formula  space group  functional  result
hexagonal Ni$_3$Ag$_2$Bi  No. 187  HSE  unit cell volume 101.0 Å³; number of formula units Z 1
tetragonal CdMn$_2$Rh$_3$  No. 123  GGA-PBEsol  conventional cell volume 84.95 Å³; number of formula units Z 1; volume per atom 14.16 Å³
orthorhombic W$_4$Cu$_3$  No. 42  PET-OMat-S (machine-learned potential)  cell volume V (Z = 4) 407.2 Å³; volume per atom 14.54 Å³
β-molybdenum disilicide  No. 180  GGA-PBE  unit-cell volume (9 atoms) 121.7 Å³